DFT results

[r²SCAN shifted to the HSE06 gap] cubic V₂ZrO₇ (Pa-3): threshold energy for direct absorption of 10 per micrometer = 4.40 eV, absorption coefficient at 589 nm from direct transitions = 0.00 per μm, theoretical maximum power conversion efficiency of a 0.5 μm thick solar cell from direct absorption = 0.0 %
[rVV10] ordered Ga₀.₅Al₀.₅Te₀.₁₂₅Se₀.₈₇₅ (P3m1), +1% uniaxial strain along [11-20]: calculated minimum direct band gap = 0.596 eV
[r2SCAN] orthorhombic Ta₂CuO₆: electron DOS effective mass = 1.2 m0, effective DOS Nc (T = 300 K) = 3.5e+19 cm⁻³, ΔE to next CB (same spin) = 0.39 eV, energy separation to the opposite-spin conduction band minimum = 0.05 eV, valence-band hole effective mass = 3.2 m0, DOS effective mass m*_DOS (holes) = 2.6 m0
[r2SCAN] Pd₄Sc₃P₄ (Immm): Drude plasma energy ħΩ_p = 2.71 eV, root mean square (RMS) electron velocity on the Fermi surface = 3.98 ×10⁵ m/s, λ × ρ0 = 28.7 ×10⁻¹⁶ Ω m², min. plasma freq. = 1.46 eV, Drude plasma energy (maximum over directions) = 3.60 eV, product of bulk resistivity and mean free path (ρ0λ) along the optimal axis = 17.3 ×10⁻¹⁶ Ω m²